Task: estimate the r²SCAN result for Ti₂Rh₄Zn₃ [P3̄m1].
Answer: nearest neighbours (Ti–Rh) 2.59 Å, nearest neighbours (Rh–Zn) 2.60 Å and nearest neighbours (Zn–Zn) 2.62 Å